Calculated properties

compound; symmetry; functional; result
Ta8CP3; P422; r²SCAN; "unit cell volume 179.4 Å³; number of atoms in the cell 12; volume per atom 14.95 Å³"
beta-ZrSi; Cmcm, no. 63; GGA-PBE; "cell volume V (Z = 4) 141.6 Å³; volume per atom 17.70 Å³"
InGaSb2; P-4m2, no. 115; PET-OMat-S (machine-learned potential); "unit-cell volume 105.9 Å³; number of formula units Z 1; volume per atom 26.49 Å³"
Hf14ZrReO32; P1, no. 1; r²SCAN; "volume of the unit cell 554.4 Å³; number of formula units Z 1"
gamma-Ge3N4; Fd-3m; SevenNet-0 (machine-learned potential); "conventional cell volume 575.3 Å³; number of formula units Z 8"
ordered Sc0.2In0.6Al0.2N; R3m, no. 160; HSE; "unit-cell volume (hexagonal axes) 426.9 Å³; number of atoms in the cell 30; volume per atom 14.23 Å³"
Mg4ZnSe5; R3m; PET-OMat-S (machine-learned potential); conventional cell volume (hexagonal axes, 30 atoms) 788.9 Å³
Zr3Mo; Cmmm; GGA-PBEsol; "unit cell volume 318.6 Å³; number of atoms in the cell 16; volume per atom 19.91 Å³"
Fe3WN4; Pmn21, no. 31; r2SCAN+rVV10; "unit cell volume 183.4 Å³; number of atoms in the cell 16"
ZnSiN2; R3m, no. 160; GGA-PBE; "unit cell volume (hexagonal axes, Z = 3) 129.4 Å³; volume per atom 10.78 Å³"
LiBaInSb2; I-4m2, no. 119; GGA-PBEsol; conventional cell volume (10 atoms) 290.0 Å³
Ba2TiSnO6; Fm-3m, no. 225; r²SCAN; "unit cell volume 536.0 Å³; number of formula units Z 4; volume per atom 13.40 Å³"